Calculated properties

Within EAM (force field), intermetallic WCu$_5$PtNi (I4mm) (remark: doubtful: it relaxed to a cell whose proportions differ from the given one's by over 8%) is found to have a conventional cell volume (32 atoms) of 399.5 Å³.

InGaBi2O8 (P-1) was studied in DFT (PBEsol), where its conventional cell volume equals 152.9 Å³ and its number of atoms in the cell equals 12.

Within r2SCAN meta-GGA, Fr$_2$PtF$_6$ (francium platinum fluoride) (Fm$\bar{3}$m) is found to have a conventional cell volume (36 atoms) of 778.2 Å³.

Within r2SCAN meta-GGA, purple bronze Mo$_6$TlO$_{17}$ is found to have a conventional cell volume (24 atoms) of 373.4 Å³ and a volume per atom of 15.56 Å³.

Within PET-OMat-S (machine-learned potential), Ba$_2$CaPbS$_4$ (barium calcium lead sulfide) (P2/m) is found to have a conventional cell volume (8 atoms) of 234.2 Å³ and a volume per atom of 29.28 Å³.

Within MACE-MPA-0 (machine-learned potential), intermetallic Fe$_2$Pt$_2$Ni$_7$ (C2/m) is found to have a conventional cell volume (22 atoms) of 266.5 Å³ and a volume per atom of 12.11 Å³.

intermetallic Co$_4$PdIn$_5$ (P4/mmm) was studied in r2SCAN meta-GGA, where its conventional cell volume equals 157.3 Å³ and its number of atoms in the cell equals 10.

SnPb$_2$S$_3$ (tin lead sulfide) (I4/mmm) was studied in DFT (PBE), where its conventional cell volume (12 atoms) equals 317.0 Å³.